First-principles data

Formula; Symmetry; Functional; G_VRH [GPa]; E_Hill [GPa]; Polycrystalline Poisson's ratio ν (Hill average); Polycrystalline longitudinal sound velocity [km s⁻¹]; Polycrystalline transverse sound velocity [km s⁻¹]; θ_D from elastic constants [K]
Mg₄O₃F₂; C2/m, No. 12; PET-OMAD-S (machine-learned potential); 75.71; 186.2; 0.230; 8.157; 4.832; 729.4